Computed values

[PW91] AlSb: unit-cell volume (Z = 4) = 244.3 Å³
[PBEsol] Be2Cd3STe4 (R3m): unit-cell volume (hexagonal axes) = 823.1 Å³, number of atoms in the cell = 30, volume per atom = 27.44 Å³
[r2SCAN] CoRhPt2 (Cmmm): unit-cell volume = 112.2 Å³, number of atoms in the cell = 8
[PET-OMat-S (machine-learned potential)] orthorhombic CaLaFe2C2 (Imma, orthorhombic): unit-cell volume (24 atoms) = 412.2 Å³, volume per atom = 17.18 Å³
[PET-OMat-S (machine-learned potential)] BaIn2Te4 (I422): unit-cell volume (14 atoms) = 550.0 Å³, volume per atom = 39.28 Å³
[PET-OMAD-S (machine-learned potential)] hexagonal Mg3Y3Pt2Al (P-62m, hexagonal): unit-cell volume = 193.1 Å³, number of atoms in the cell = 9, volume per atom = 21.45 Å³
[r2SCAN+U] antipovite (Cu5O2(PO4)2): unit-cell volume = 188.2 Å³, number of formula units Z = 1
[r2SCAN] rhombohedral LiTiSe2 (R-3m, rhombohedral): unit-cell volume (hexagonal axes) = 226.6 Å³, number of formula units Z = 3
[mBEEF] tetragonal AsSeO (I4/mmm, tetragonal): unit-cell volume = 197.8 Å³, number of atoms in the cell = 12
[r2SCAN+rVV10] monoclinic C15H16N4O2 (Cc, monoclinic): unit-cell volume (148 atoms) = 1406 Å³
[r2SCAN] monoclinic Zr2Ni (C2/m, monoclinic): unit-cell volume (12 atoms) = 225.5 Å³
[r2SCAN+rVV10] tetragonal Be(N3)2 (P-4m2, tetragonal): unit-cell volume (7 atoms) = 81.20 Å³